Simulation summary

## BrCl6I (P1, triclinic)
rev-vdW-DF2 results
formation energy per atom: -0.22 eV/atom

## AgCu6O8 (Fm-3m, cubic)
DFT-r2SCAN results
maximum local magnetic moment: 0.36 Bohr magnetons
net magnetization: 0.01 T
spin polarization ratio at the Fermi energy (absolute value): 3 %
lowest energy among non-FM spin configurations, referenced to FM: -6.4 meV per magnetic atom

## RuW3 (Pm-3m, cubic)
DFT-PBEsol results
average DOS within approximately ±0.2 eV of the Fermi level: 0.954 states/eV per atom
average Fermi velocity: 5.931 10⁵ m/s
direction-averaged Drude plasma frequency: 8.279 eV
product of resistivity and electron mean free path, averaged over directions: 4.945 10⁻¹⁶ Ω m²

## K3Cu3As2 (R-3m)
DFT-HSE06 results
theoretical direct band gap: 2.05 eV

## FePW (Pnma, orthorhombic)
DFT-r2SCAN results
√⟨v_F²⟩: 1.66 10⁵ m/s

## As2AuCdLa (P3m1, trigonal)
r2SCAN+rVV10 results
net spin moment: 0.00 μ_B/atom

## zinc-blende boron phosphide
GW (G₀W₀@LDA) results
theoretical band gap: 2.06 eV
experiment: band gap = 2.1 eV (indirect)

## NaNbN2 (I-42d)
r2SCAN+rVV10 results
net spin moment: 0.00 μ_B/atom

## CuIr2Ni (P-6m2, hexagonal), lattice parameters set to Co2NiCu values
DFT-r2SCAN results
average DOS within approximately ±0.2 eV of the Fermi level: 1.148 states/eV per atom
average Fermi velocity: 2.887 10⁵ m/s

## (001) Ag2S4SiTl2 surface (Ibam, orthorhombic)
HSE06, with the vacuum from r2SCAN+rVV10 results
surface IP (HSE06): 4.77 eV
depth of the HSE06 conduction band edge below the vacuum level at the most stable surface: 2.47 eV

## tetragonal hafnium dihydride
DFT-r2SCAN results
average DOS within approximately ±0.2 eV of the Fermi level: 0.153 states/eV per atom
direction-averaged Drude plasma frequency: 4.152 eV
ω_p (basal plane): 4.132 eV
Drude plasma energy ħω_p along the c axis: 4.191 eV
product of resistivity and electron mean free path, averaged over directions: 19.09 10⁻¹⁶ Ω m²
in-plane ρ_0 × λ (⊥ c): 19.46 10⁻¹⁶ Ω m²

## Co2ReO6 (P42nm), double counting: following, kelvin: 600
PBEsol+DMFT at 600 K results
smaller of the magnetic-ion shares of the valence and conduction band edge states in DMFT, taken as 0 when no gap exists or a wide band sets it: 11 %

## A15 Nb3Ga (Pm-3n)
DFT-r2SCAN results
formation energy per atom: -0.24 eV/atom

## ordered TaAs0.5P0.5 (P-6m2, hexagonal)
PET-MAD-S 1.6 (machine-learned potential) results
atomic volume: 16.5 Å3/atom

## GeSr2Te (Cmcm, orthorhombic)
phonons alone in r2SCAN, at 300 K results
r2SCAN electron mean free path at 300 K: 14.5 nm

## NbWAl6 (Cmmm)
PET-OMat-S (machine-learned potential) results
remark: without LO-TO splitting
highest optical phonon frequency at Γ: 404 cm⁻¹